First-principles data

Crystal & Space group & Case & Functional & Remark & Result \\
\hline
Rh$_{2}$BaSi$_{9}$ & C2/c, #15 & - & HSEsol & - & ΔE$_{f}$ -0.50 eV per atom \\
VKCl$_{6}$ & Imm2, #44 & - & GGA-PBEsol & doubtful & hole effective mass (harmonic mean over directions) 1.504 m_e \\
HoCsS$_{2}$ & R$\bar{3}$m, #166 & calculated at 300 K & r2SCAN+rVV10 & - & lattice thermal conductivity along the a axis within a single 100 nm grain 3.4 W m-1 K-1; lattice contribution to the thermal conductivity along b within one grain of size 100 nm 3.4 W m-1 K-1; c-axis lattice thermal conductivity of a single 100 nm grain 1.8 W m-1 K-1 \\
Ga$_{2}$Rh$_{4}$CoCr & P4/mmm, #123 & - & r²SCAN & - & CIE 1976 lightness 79; a* value 0.00; CIELAB b* 4; metric chroma C*$_{ab}$ 4 \\